Calculated properties

SrTe (space group P63/mmc) was studied in PBEsol on HSE06 bands with spin–orbit coupling, where its hole mobility at 300 K (in the basal plane) equals 69.95 cm²/(V s), its hole mobility at 300 K (along c) equals 42.49 cm²/(V s), its hole mobility at 300 K (along the stress) equals 69.95 cm²/(V s) and its hole mobility at 300 K (across the stress, on average) equals 56.22 cm²/(V s).